At the r²SCAN+rVV10 level, Zn3In2F8 (C2/m) shows a valence band DOS mass of 2.8 m_0, a VB effective density of states at 300 K of 1.2e+20 cm^-3 and an energy offset between the first and second valence bands of 1.15 eV.
According to r²SCAN+U, CrNiAsO$_{6}$ (P4$_{2}$nm) has a n(As 4p) per atom summed over filled states of 1.1, a normalized first moment of the occupied As 4p projected density of states about E$_{F}$ of -6.51 eV, a n(O 2p) per atom summed over filled states of 4.9 and a normalized first moment of the occupied O 2p projected density of states about E$_{F}$ of -3.71 eV.
According to r²SCAN+rVV10, EuSnP (europium tin phosphide) (P4/nmm) has a real part of the dielectric function at 633 nm of 3.4 and an ε$_{2}$ at 633 nm of 7.8.
According to r²SCAN shifted to the HSE06 gap, ZrLaSbO$_{6}$ (P-31c) has a static refractive index n(0) of 1.92, a clamped-ion dielectric permittivity ε(∞) of 3.67, a refractive index at a wavelength of 589 nm of 1.95, a Δn (long-wavelength limit) of 0.069, a birefringence Δn at 589 nm of 0.074 and an Abbe number V$_{d}$ of 42.
According to r²SCAN shifted to the HSE06 gap, NaGaSi2O6 (C2/c) has a direct absorption edge (α = 1 μm⁻¹) of 6.64 eV, a calculated optical absorption onset relative to E$_{g}$ of 0.20 eV, a direct absorption edge (α = 10 μm⁻¹) of 7.77 eV, a direct contribution to the absorption coefficient at 589 nm of 0.00 per μm and an ideal solar cell efficiency for a 0.5 μm thick absorber with direct absorption only of 0.0 %.
According to r2SCAN, intermetallic Ag$_{6}$Au$_{2}$In (C2/c) has a n(Ag 4d) per atom summed over filled states of 9.9, a normalized first moment of the occupied Ag 4d projected density of states about E$_{F}$ of -4.77 eV, a n(Au 5d) per atom summed over filled states of 9.7, a normalized first moment of the occupied Au 5d projected density of states about E$_{F}$ of -4.54 eV, a n(In 5s) per atom summed over filled states of 1.4 and a normalized first moment of the occupied In 5s projected density of states about E$_{F}$ of -6.06 eV.
According to r²SCAN+rVV10 with HSE06 band edges, Cl vacancy in LiNbCl6 (R-3) (in the growth that favours it most) (remark: further charges may be stable; The perfect crystal gains by a distortion that a defect or a carrier set off in another calculation, so it is probably unstable at 0 K, and these numbers are for the undistorted form) has a defect formation energy at mid-gap of -0.06 eV.
According to r²SCAN + SOC, holes in tetradymite Bi$_{2}$Te$_{2}$S (remark: The undoped crystal's own electrons and holes change the coefficient by 10 μV/K or more up to 10¹⁸ per cm³ at 300 K, up to 10¹⁹ at 600 K and up to 10²⁰ at 900 K, and the second set's often at heavier doping and lower temperature too. Those values, of which some even have their sign reversed, hang on the gap, and on giving electrons and holes the same relaxation time. r2SCAN usually makes a gap too narrow. HSE06 gives these bands a gap of 0.18 eV) has a Seebeck coefficient α for a doping density of 1e+19/cm³ at 600 K of 227 uV/K, a Seebeck coefficient α for a doping density of 1e+20/cm³ at 600 K of 213 uV/K and a Seebeck coefficient α for a doping density of 1e+21/cm³ at 600 K of 86 uV/K.
At the SOGGA level, Co$_{3}$GaC (cobalt gallium carbide) (Pm-3m) shows a heat of formation of -0.20 eV/atom.
At the TPSSh level, MgCd$_{5}$Se$_{4}$Te$_{2}$ (P3m1) shows a calculated minimum direct band gap of 1.047 eV.
According to SevenNet-0 (machine-learned potential), Ti$_{2}$CO (P-3m1) has a lowest optical phonon frequency at Γ (imaginary shown as negative) of 72.54 cm-1.
At the r²SCAN0 level, Nb$_{3}$Se$_{5}$Cl$_{7}$ (P2$_{1}$/m) shows a heat of formation of -1.26 eV/atom.
At the B3LYP level, Ta$_{2}$K$_{3}$AsS$_{11}$ (Cc) (remark: it relaxed far from the starting structure) shows a heat of formation of -0.97 eV/atom.
At the r2SCAN level, a (331)-oriented surface of Zr$_{4}$Zn$_{2}$S (zirconium zinc sulfide) (Fd-3m) shows a γ$_{surf}$ of 1.53 J/m².
According to r2SCAN, intermetallic Sr$_{2}$ZnSn$_{3}$ (Cm) has a heat of formation of -0.56 eV/atom.
At the r2SCAN level, NaTlTcF6 (P-31c) shows a magnitude of the Tc spin magnetic moment with spin-orbit coupling of 1.73 μB.